Computed values

| crystal | symmetry | functional | result |
|---|---|---|---|
| TiNbRu4Al2 | P4/mmm | PET-OMAD-S (machine-learned potential) | cell volume V 111.9 Å³; number of atoms in the cell 8 |
| cubic LaAlO3 | Pm-3m, #221 | GGA-PBE | cell volume V 55.30 Å³; number of formula units Z 1 |
| GaIn3As4 | Pmm2 | GGA-PBEsol | cell volume V 214.0 Å³; number of formula units Z 1 |
| CdAg4As2 | R-3m | PET-OMAD-S (machine-learned potential) | cell volume V (hexagonal axes) 380.2 Å³; number of atoms in the cell 21 |
| BaAgO2 | P4/mmm | MACE-MPA-0 (machine-learned potential) | cell volume V (Z = 1) 70.32 Å³ |
| tetragonal MgCdSe2 | I-42d, #122 | r2SCAN+D3(BJ)+SOC | cell volume V (16 atoms) 432.7 Å³; volume per atom 27.05 Å³ |
| rhombohedral InGaNAs | R3m, #160 | PET-OMat-S (machine-learned potential) | cell volume V (hexagonal axes, Z = 3) 196.4 Å³ |
| Pd2SbTe3 | P-3m1 | GGA-PBEsol | cell volume V (Z = 2) 283.9 Å³ |